crystal	space group	theory	decrease in E$_{coh}$ on going to DMC [eV atom⁻¹]
Ca3SbN	Pm-3m	derived from diffusion Monte Carlo on cohesion (with LDA's fixed nodes, against r2SCAN+rVV10)	0.39